Simulation summary

Formula; Space group; System; Functional; Atomic volume [Å³/atom]
rhombohedral Mg2ScNi9; R-3m, #166; -1% biaxial strain in the (0001) plane; PBEsol; 12
tetragonal Pb2LiCuS2F2; P-4m2, #115; -2.4% biaxial strain in the (001) plane; CHGNet 0.3.0+D3(BJ) (machine-learned potential); 16